First-principles data

HfSi2C3 in Imm2
functional: mBEEF
volume per atom: 11.9 Å³/atom

Hf2MgS4 in C2/m
functional: DFT (r2SCAN)
remark: metallic, and in good metals electrons carry most of the heat
Pugh's ductility index (B/G): 1.72
longitudinal speed of sound: 4.71 km/s
shear wave velocity: 2.69 km/s
average sound velocity: 2.99 km/s
Debye temperature T_D: 330 K
amorphous limit of the lattice thermal conductivity: 0.77 W/(m·K)